Simulation summary

Q: What does r²SCAN+U give for BiFeO3 [P4mm]?
A: The magnetic moment per formula unit is 0.00 μB.

Task: estimate the r2SCAN meta-GGA result for Co12Pd4N3 [P4/mmm].
Answer: magnetic moment 22.96 μB per formula unit

Task: estimate the r2SCAN meta-GGA result for VMn3Sn2C2 [P3m1] (remark: another spin order may be lower).
Answer: net moment m per formula unit 7.51 Bohr magnetons

Q: What does HSE06 hybrid DFT give for NbMoO5 [Amm2] (remark: another spin order may be lower)?
A: The total spin moment is 0.68 μB per formula unit.

Task: estimate the HSE06 hybrid DFT result for ZrRuCoGe [F-43m] (remark: another spin order may be lower).
Answer: net moment per formula unit 1.0 μB

Task: estimate the r2SCAN meta-GGA result for cadmium diphosphate [C2/c].
Answer: net moment per formula unit 0.00 μB

Q: What does r²SCAN+rVV10 give for NiMnFeTe3 [P21/m]?
A: The net magnetic moment is 0.00 μB per formula unit.

Q: What does r2SCAN meta-GGA give for CaEuSi2O6 [Fm-3m]?
A: The total spin moment is 6.96 μB/formula unit.